Ba2FeF6 (Cmce) | PBE+U | unit cell volume (36 atoms) 574.9 Å³
Y2MnCo3 (Pmna) | DFT (r2SCAN) | volume of the conventional unit cell 194.8 Å³ | number of atoms in the cell 12
Sr3VRu2O9 (P6_3/mmc) | PBE+U | unit-cell volume (Z = 2) 374.4 Å³ | volume per atom 12.48 Å³
Ta3AgAu (I4mm) | hybrid DFT (HSE06) | conventional cell volume 175.5 Å³ | number of formula units Z 2